Calculated properties

Task: estimate the r2SCAN+rVV10 result for VTeS in P3m1, No. 156.
Answer: unit cell volume (3 atoms) 66.30 Å³

Q: What does rVV10 give for InSbSSe2 in P3m1, No. 156?
A: The unit cell volume (Z = 1) is 132.5 Å³ and the volume per atom is 26.49 Å³.

Q: What does LDA give for Au3O2 in R-3m, No. 166?
A: The unit cell volume (hexagonal axes) is 232.1 Å³ and the number of atoms in the cell is 15.

Q: What does r²SCAN give for Hf2Ti2Hg2AlGa in Pmm2, No. 25?
A: The unit cell volume (16 atoms) is 291.2 Å³.

Q: What does r²SCAN give for La4Ni3O10 in Cmce?
A: The unit cell volume (Z = 4) is 828.2 Å³.

Q: What does rVV10 give for C5H8F4N2O in C2/c, No. 15?
A: The unit cell volume is 692.2 Å³ and the number of atoms in the cell is 80.

Task: estimate the r2SCAN+U+rVV10 result for MnI2 in P42/nmc.
Answer: unit cell volume (Z = 2) 232.7 Å³ and volume per atom 38.79 Å³

Q: What does r2SCAN+U give for FeZrCl6 in P312, No. 149?
A: The unit cell volume (Z = 1) is 216.7 Å³ and the volume per atom is 27.09 Å³.

Q: What does r2SCAN+rVV10 give for Ag3SF in C2/c, No. 15?
A: The unit cell volume (Z = 4) is 330.8 Å³.

Q: What does MACE-MPA-0 (machine-learned potential) give for TiMnCrO6 in P312, No. 149 (remark: not the ground state)?
A: The unit cell volume (Z = 1) is 90.71 Å³.

Q: What does r2SCAN+rVV10 give for UO2Br2·3H2O in P2_1/c, No. 14?
A: The unit cell volume is 778.4 Å³ and the number of atoms in the cell is 56.

Task: estimate the r2SCAN+rVV10 result for KLiBe2Cl6 in R-3, No. 148.
Answer: unit cell volume (hexagonal axes, 30 atoms) 723.0 Å³

Task: estimate the rVV10 result for Sn2TiMo2S10 in P-3m1, No. 164.
Answer: unit cell volume (15 atoms) 310.6 Å³

Q: What does r2SCAN+rVV10 give for GePbC2 in P3m1, No. 156?
A: The unit cell volume (Z = 4) is 243.5 Å³.

Task: estimate the PBEsol result for beryllium telluride (BeTe) in P4_2/mnm, No. 136.
Answer: unit cell volume (Z = 4) 185.8 Å³

Task: estimate the PBEsol result for Co2GeSi2 in I4/mmm, No. 139.
Answer: unit cell volume (10 atoms) 135.8 Å³